DFT results

We ran r2SCAN on a hydrogen interstitial defect in TaN (tantalum(III) nitride) (space group P-62m, #189) and found that its single-atom hydrogen binding energy in the host is -0.86 eV, its volume change on inserting one H atom is 1.9 Å³ and its change in total magnetic moment of the cell on adding one H atom is 0.00 μB.
When NiCo2Cu (space group I-4m2, #119) is calculated with PBEsol+DMFT, the calculated band-gap energy is 0.00 eV.
When GePS (space group Pnna, #52) (T = 600 K) is calculated with r2SCAN+rVV10, the frequency at which the normalised accumulated lattice thermal conductivity for 100 nm crystallites reaches 50% is 60 cm⁻¹ and the frequency at which the normalised accumulated lattice thermal conductivity for 100 nm crystallites reaches 90% is 154 cm⁻¹.
We ran r2SCAN+rVV10 on C18H16CdN14O2 (space group P-1, #2) and found that its 24 component of the elastic stiffness tensor in Voigt notation is 23.0 GPa, its 25 component of the elastic stiffness tensor in Voigt notation is 8.8 GPa, its 26 component of the elastic stiffness tensor in Voigt notation is 2.3 GPa, its 34 component of the elastic stiffness tensor in Voigt notation is 18.9 GPa, its 35 component of the elastic stiffness tensor in Voigt notation is 10.1 GPa and its 36 component of the elastic stiffness tensor in Voigt notation is 5.3 GPa.
When Ag7Cu2 (space group I4/mmm, #139) is calculated with r2SCAN, the ΔH_f is 0.06 eV atom⁻¹.
We ran r2SCAN+rVV10 on Cd(NH3)2Br2 (space group C2/m) and found that its bromine 4p occupation number per atom is 5.7 and its bromine 4p band centre (filled states only, valence band top at zero) is -0.92 eV.
When the (31-42) surface of LiAuSc6I12 (space group R-3) is calculated with r2SCAN+rVV10 (remark: may be polar), the E_surf is 0.29 J m⁻².
We ran r2SCAN on Al3CuSc2 (space group P63/mmc, #194) and found that its modulus of elasticity in shear is 75.2 GPa, its Young's modulus E is 181 GPa, its Poisson's ratio (μ) is 0.20, its density is 3.81 g/cc, its K is 100 GPa and its universal anisotropy factor A_U is 0.04.
When a neutral vacant copper site in CuSrGe (space group P4/nmm, #129) (supercell of 24 atoms) is calculated with r2SCAN, the density of states within about 0.4 eV of the Fermi energy is 0.538 states/eV per atom.
We ran r2SCAN+U+rVV10 on TiCaTlCl6 (space group C2/c, #15) and found that its calculated E_g^dir is 1.68 eV and its calculated fundamental gap including spin–orbit effects is 1.66 eV.
When NdSe (100) grown on Ba2CaWO6 (110) is calculated with r2SCAN+rVV10 (remark: this method failed a lab check: work of separation), the work of separation (WoS) is 1.53 J m⁻².
We ran HSE06 on HfBi2CaO6 (space group R3, #146) (at a pressure of 8 GPa) and found that its calculated band-gap energy is 4.28 eV.
We ran r2SCAN on Ru4DyB4 (space group I41/acd, #142) (remark: metallic, and in good metals electrons carry most of the heat) and found that its Wiedemann–Franz estimate of the electron thermal conductivity in PBEsol at room temperature is 5.0 W/m·K, its bulk modulus divided by modulus of rigidity is 2.24, its v_l is 6.51 km s⁻¹, its transverse elastic wave velocity v_t is 3.44 km s⁻¹, its v_m is 3.85 km s⁻¹, its θ_D is 507 K and its minimum lattice thermal conductivity is 1.5 W/m·K.
When TaNa3Se2S2 (space group Fmm2, #42) is calculated with r2SCAN+rVV10, the calculated spin-orbit-corrected direct band-gap energy is 2.13 eV.
When RbClO3 (rubidium chlorate) (space group R3m, #160) is calculated with r2SCAN, the low-frequency dielectric constant is 5.4.
When GaFe2Ti (space group P4/mmm, #123) is calculated with r2SCAN-L, the net magnetic moment μ is 0.11 Bohr magnetons per atom.
When Ge/ZnS0.3125Se0.625Te0.0625 on GaAs(110) is calculated with HSE06 + spin-orbit coupling, the E_v(first layer) - E_v(second layer) is 1.53 eV, the calculated bandgap of the first layer is 0.711 eV and the calculated bandgap of the second layer is 2.27 eV.
We ran r2SCAN+rVV10 on PbFCl-type barium hydride bromide and found that its ΔH_f is -1.69 eV atom⁻¹.
When La5BiTe4 (space group I4/mmm) is calculated with r2SCAN+rVV10, the net magnetic moment μ is 0.00 Bohr magnetons per atom.
When S (space group R-3) is calculated with HSE06, the calculated E_g^dir is 2.71 eV.
We ran PBEsol on Al2AuNi (space group P3m1, #156) and found that its B_0 is 128 GPa.
When PtRhCa2P2 (space group Pmc21, #26) is calculated with r2SCAN, the 11 component of the elastic stiffness tensor in Voigt notation is 114 GPa, the 12 component of the elastic stiffness tensor in Voigt notation is 61.8 GPa, the 13 component of the elastic stiffness tensor in Voigt notation is 52.2 GPa, the 22 component of the elastic stiffness tensor in Voigt notation is 236 GPa, the 23 component of the elastic stiffness tensor in Voigt notation is 92.3 GPa and the 33 component of the elastic stiffness tensor in Voigt notation is 201 GPa.
When Sn2GeTe3 (space group Pm, #6) is calculated with r2SCAN+rVV10, the electron effective mass is 0.20 m_e.
When the (001) surface plane of RbBF4 (rubidium fluoroborate) (space group Pnma, #62) (top layer F, then F and Rb) is calculated with r2SCAN, the F surface-atom displacement along the outward normal, referenced to the slab center is -0.02 Å.
We ran r2SCAN+U shifted to the HSE06 gap on K3CrAs2O8 (space group P-3m1, #164) and found that its energy at which direct absorption first reaches 1 per micrometre is 4.68 eV, its calculated optical absorption onset relative to E_g is 0.40 eV, its energy at which direct absorption first reaches 10 per micrometre is 4.94 eV, its absorption coefficient at 589 nm from direct transitions is 0.00 per μm and its maximum theoretical PV efficiency for a 0.5-micrometer-thick absorber (direct absorption only) is 0.0 %.
When TiCrYO5 (space group Pbam, #55) is calculated with r2SCAN+U, the 44 component of the elastic stiffness tensor in Voigt notation is 83.4 GPa, the 55 component of the elastic stiffness tensor in Voigt notation is 89.8 GPa and the 66 component of the elastic stiffness tensor in Voigt notation is 87.9 GPa.
We ran r2SCAN+U on orthorhombic perovskite thulium orthoferrite and found that its B_0 is 200 GPa.
When Sc2S3 (discandium trisulfide) (space group Fddd, #70) is calculated with r2SCAN, the per-axis rms displacement of Sc atoms from equilibrium at 298 K is 0.086 Å and the per-axis rms displacement of S atoms from equilibrium at 298 K is 0.085 Å.
When TiTa2SiC4 (space group P3m1, #156) is calculated with N12, the density of states within about 0.2 eV of the Fermi energy is 0.481 states/eV per atom.
We ran HSE06 on a native oxygen interstitial in Mg3TeO6 (magnesium orthotellurate) (space group R-3, #148) and found that its transition level ε(+2/+1) measured from the VBM is 0.77 eV, its transition level ε(+2/+1) measured down from the CBM is 4.33 eV, its transition level ε(+1/0) measured from the VBM is 1.15 eV, its transition level ε(+1/0) measured down from the CBM is 3.95 eV, its transition level ε(0/−2) measured from the VBM is 3.48 eV and its transition level ε(0/−2) measured down from the CBM is 1.62 eV.
We ran r2SCAN, for the best-conducting or the mean polarisation on Sc4AsS3 (space group I4/mmm, #139) (remark: above a zero of ε1 at 2.08 eV that is too damped to count) and found that its lowest plasmon energy (best-conducting or mean polarization) is 19.00 eV.
When InIr6Ti5 (space group Cmmm, #65) is calculated with r2SCAN, the average Bader volume per Ti atom is 8.9 Å³, the average Bader volume per Ir atom is 20.6 Å³ and the average Bader volume per In atom is 14.0 Å³.